| formula | symmetry | system | functional | result |
|---|---|---|---|---|
| Sr4Te3I2 | C2/m | - | r2SCAN+rVV10 | n(Te 5s) per atom summed over filled states 1.8; normalized first moment of the occupied Te 5s projected density of states about the VBM -9.35 eV; n(Te 5p) per atom summed over filled states 5.4; normalized first moment of the occupied Te 5p projected density of states about the VBM -0.89 eV; n(I 5p) per atom summed over filled states 5.7; normalized first moment of the occupied I 5p projected density of states about the VBM -2.40 eV |
| CuAgHgSnSe2Te2 | C2 | - | PET-OMat-S (machine-learned potential) | volume 30.1 Å³/atom |
| CePdGa6 | No. 123 | (102) surface plane, top layer Ga, then Ga and Ga | r²SCAN | surface energy γ 0.94 J m⁻² |
| CaGaP | Pnma | - | r²SCAN | computed energy band gap 0.00 eV |